At the PET-OMat-S (machine-learned potential) level, zinc-blende BeTe shows a volume of the conventional unit cell (8 atoms) of 182.0 Å³.
At the DFT (r2SCAN) level, monoclinic ZnZr2 (C2/m) shows a conventional cell volume of 122.4 Å³ and a number of formula units Z of 2.
According to DFT (PBEsol), C14 Co2Ta has a conventional cell volume (Z = 4) of 146.1 Å³.
At the PET-OMat-S (machine-learned potential) level, orthorhombic Au5Cr3 (Cmmm) (remark: not the ground state) shows a volume of the conventional unit cell (Z = 2) of 274.6 Å³.
At the HISS level, hexagonal Pb3ZnLa5 (P63/mcm) shows a conventional cell volume of 583.8 Å³, a number of atoms in the cell of 18 and a volume per atom of 32.43 Å³.
According to DFT (r2SCAN), Fe(OH)Cl2·H2O (P1) has a unit cell volume (8 atoms) of 110.6 Å³.
According to DFT (LDA), L12 Al3Lu has a unit cell volume of 69.28 Å³ and a number of formula units Z of 1.
According to DFT (PBEsol), TeMoO6 (P4/mmm) has a unit cell volume (8 atoms) of 108.7 Å³.
At the hybrid DFT (HSE06) level, Al3GeCN3 (Pm) shows a unit-cell volume of 86.80 Å³, a number of formula units Z of 1 and a volume per atom of 10.85 Å³.
At the r2SCAN+rVV10 level, orthorhombic SnAu2SrS4 (I222) shows a cell volume of 398.4 Å³ and a number of formula units Z of 2.
According to DFT (LDA), hexagonal ZrHfBe10 (P6/mmm) has a volume of the conventional unit cell of 117.5 Å³ and a number of formula units Z of 1.
According to DFT (r2SCAN), rhombohedral AlIn4Sb5 (R3m) has a unit-cell volume (hexagonal axes, 30 atoms) of 1020 Å³.
At the DFT (r2SCAN) level, orthorhombic BeSiN2 shows a volume of the conventional unit cell of 133.6 Å³, a number of atoms in the cell of 16 and a volume per atom of 8.350 Å³.
According to DFT (PBEsol), orthorhombic Bi2SnAu (Pmmn) has a cell volume V (8 atoms) of 223.8 Å³ and a volume per atom of 27.98 Å³.
At the DFT (r2SCAN) level, W2AlGeSi2 (Aem2) shows a unit cell volume (24 atoms) of 340.8 Å³ and a volume per atom of 14.20 Å³.
According to DFT (r2SCAN), monoclinic Zr4N3 (C2/m) has a volume of the conventional unit cell of 194.0 Å³ and a number of formula units Z of 2.
At the r2SCAN+rVV10 level, cubic InAuZr (F-43m) shows a cell volume V of 267.6 Å³ and a number of atoms in the cell of 12.
At the rVV10 level, monoclinic AsP3Te6 (Cm) shows a conventional cell volume of 569.4 Å³ and a number of formula units Z of 2.
According to DFT (PBEsol), monoclinic AlGa7N8 (Cm) has a volume of the conventional unit cell of 359.9 Å³ and a number of formula units Z of 2.
At the DFT (r2SCAN) level, FeSi-type RuSi (P213) shows a conventional cell volume (Z = 4) of 104.1 Å³.
According to MACE-MPA-0 (machine-learned potential), rhombohedral Zn2HgCd2Te5 (R3m) has a cell volume V (hexagonal axes, 30 atoms) of 1020 Å³.
According to r2SCANh, cubic Mg16S15Br (I-43m) has a volume of the unit cell (Z = 2) of 1476 Å³.
At the rev-vdW-DF2 level, tetragonal PtTi2W (P4/mmm) shows a cell volume of 62.00 Å³ and a number of atoms in the cell of 4.
According to DFT (r2SCAN), Cd2Nb2O7 (Fd-3m) has a volume of the unit cell (Z = 8) of 1122 Å³ and a volume per atom of 12.75 Å³.
According to r2SCAN+D3(BJ), Sn3SSe5 (P3m1) has a unit cell volume (9 atoms) of 231.6 Å³.
According to DFT (LDA), Zr5Mo (C2/m) has a unit cell volume of 243.2 Å³ and a number of atoms in the cell of 12.
At the rev-vdW-DF2 level, monoclinic TiIn2Se3 (P21/m) shows a conventional cell volume (Z = 2) of 300.0 Å³.
At the r2SCAN+rVV10 level, monoclinic TiLi2Cl6 (C2/m) shows a unit cell volume (18 atoms) of 379.6 Å³.
At the SevenNet-0 (machine-learned potential) level, orthorhombic FeSbI (Pmn21) (remark: doubtful: it relaxed to a cell whose proportions differ from the given one's by over 8%) shows a unit cell volume (Z = 2) of 135.3 Å³ and a volume per atom of 22.55 Å³.
According to DFT (PBEsol), orthorhombic PbSiO4 (Cmmm) has a unit-cell volume (12 atoms) of 129.8 Å³.
According to SevenNet-0 (machine-learned potential), tetragonal CeAsSb (P4/nmm) has a volume of the unit cell (6 atoms) of 154.8 Å³ and a volume per atom of 25.79 Å³.
According to r2SCAN+rVV10, hexagonal CdXe3 (P63/mmc) has a unit-cell volume of 434.9 Å³ and a number of formula units Z of 2.